Computed values

nickel iridium telluride NiIr₂Te₄ (Fd-3m) / DFT (r2SCAN) / iridium 5d density of states at the Fermi energy per eV per iridium atom 0.17 / nickel 3d density of states at the Fermi energy per eV per nickel atom 0.35 / tellurium 5s density of states at the Fermi energy per eV per tellurium atom 0.005 / tellurium 5p density of states at the Fermi energy per eV per tellurium atom 0.23
La-Mg-Cu compound LaMg₄Cu₂ (P4₂/mnm) / DFT (r2SCAN) / lanthanum 5d density of states at the Fermi energy per eV per lanthanum atom 1.35 / lanthanum 4f density of states at the Fermi energy per eV per lanthanum atom 0.080 / copper 3d density of states at the Fermi energy per eV per copper atom 0.051
La-Au-Ga compound LaAu₅Ga₂ (Immm) / DFT (r2SCAN) / lanthanum 5d density of states at the Fermi energy per eV per lanthanum atom 0.56 / lanthanum 4f density of states at the Fermi energy per eV per lanthanum atom 0.11 / gold 5d density of states at the Fermi energy per eV per gold atom 0.087 / gallium 4s density of states at the Fermi energy per eV per gallium atom 0.073 / gallium 4p density of states at the Fermi energy per eV per gallium atom 0.46